Simulation summary

Q: What does r²SCAN+U give for the (10-11) surface of CuFeO3 (R-3) (ending in O over Cu, O and Fe)?
A: The E_SS − E_V (filled surface states) is 0.36 eV, the onset of empty surface states below the bulk CB edge is 0.15 eV and the direction-averaged surface stress (tensile positive) is 0.2 N/m.